K₂TaNbO₆ in Fm3̄m was studied in MACE-MPA-0 (machine-learned potential), where its volume of the unit cell equals 528.8 Å³, its number of formula units Z equals 4 and its volume per atom equals 13.22 Å³.
Within r²SCAN, Cr₃ZnN in P4̄m2 is found to have a volume of the unit cell of 62.60 Å³ and a number of atoms in the cell of 5.
Within r²SCAN, TaNi₂Cu in P4/mmm is found to have a volume of the unit cell (Z = 1) of 50.45 Å³.
HgF₃ in Ibam was studied in r2SCAN+U, where its volume of the unit cell (16 atoms) equals 311.7 Å³.
Within GGA-PBEsol, pyrochlore La2Hf2O7 in Fd-3m is found to have a volume of the unit cell of 1228 Å³, a number of formula units Z of 8 and a volume per atom of 13.96 Å³.
WMoO₆ in P2₁ was studied in GGA-PBE, where its volume of the unit cell equals 230.4 Å³ and its number of formula units Z equals 2.
Within HSE, Ta₂SiGe in P2/m is found to have a volume of the unit cell (4 atoms) of 64.52 Å³.
Within GGA-PBE, SnSi₂O₆ in C2 is found to have a volume of the unit cell of 267.9 Å³, a number of formula units Z of 2 and a volume per atom of 14.89 Å³.